compound; symmetry; case; method; result
cubic MgZrRhGa; F-43m; -; r2SCAN; bulk modulus 124 GPa
hexagonal Mg2Ni3Al; P6_3/mmc; -; r2SCAN; "Ni 3d PDOS at E_F (states/eV/Ni atom) 0.47; Al 3p PDOS at E_F (states/eV/Al atom) 0.34"
Sr3P2S8; R-3c; at 300 K; r2SCAN+rVV10; "a-axis lattice thermal conductivity of a single 100 nm grain 0.58 W/(m K); lattice thermal conductivity along the b axis within a single 100 nm grain 0.58 W/(m K); lattice thermal conductivity along the c axis within a single 100 nm grain 0.82 W/(m K)"
rhombohedral LaIrNi2; R3m; Fe dopant on an Ir site, site fraction 1/8; MACE-MPA-0 (machine-learned potential); substitution energy 1.0 eV
rhombohedral Na2SrPbF6; R3; -; r2SCAN; electron effective mass 0.91 m₀
trigonal Fe7Al2; P-3m1; (10-10) surface plane, top layer a half layer of Fe, then Fe2Al; r2SCAN; surface energy per unit area 2.5 J/m^2
orthorhombic Zn3Si; Pmm2; -; PBEsol; frequency of the lowest Γ-point optical mode (negative values denote imaginary frequencies) 19.97 cm^-1
triclinic C26H32F2S2; P-1; -; r2SCAN+rVV10; m_h* along a 4.3 m₀